First-principles data

r2SCAN+U predicts that the (001) surface of GaV2O5 (space group C2/c) (ending in half a plane of V over O, from the bulk band edges) has a surface ionization potential of 4.9 eV. HSE06 gives the (001) surface of Gd₄Al₄O₁₁ (space group Pm) (terminated by 2 O, with Gd, Al₂O and O beneath, from the bulk band edges) a surface ionization potential of 3.8 eV.